Computed values

ScHfZrCo$_{3}$Si$_{3}$ (Pna2$_{1}$, orthorhombic)
functional: r2SCAN
mean E$_{vac}$ for a set of vacancies: 2.33 eV

Sc$_{2}$Hf$_{4}$Re$_{9}$Al$_{3}$ (R-3m, rhombohedral)
functional: r2SCAN
mean E$_{vac}$ for a set of vacancies: 3.43 eV

V4ZnSi7 (C2/c)
functional: r2SCAN
mean E$_{vac}$ for a set of vacancies: 2.00 eV

BaIn$_{4}$ (I4/mmm, tetragonal)
functional: r2SCAN
mean E$_{vac}$ for a set of vacancies: 0.79 eV

LaFeOsSi$_{2}$ (I-4m2, tetragonal)
functional: r2SCAN
mean E$_{vac}$ for a set of vacancies: 2.17 eV

Ti$_{2}$VPd (Fm-3m, cubic)
functional: r2SCAN
mean E$_{vac}$ for a set of vacancies: 1.09 eV

Ta3Nb2Ru (Imma)
functional: r2SCAN
mean E$_{vac}$ for a set of vacancies: 3.24 eV

Sr$_{2}$NiRh$_{2}$ (Cmce, orthorhombic)
functional: r2SCAN
mean E$_{vac}$ for a set of vacancies: 1.39 eV

Pd25Ge9 (P-3)
functional: r2SCAN
mean E$_{vac}$ for a set of vacancies: 0.13 eV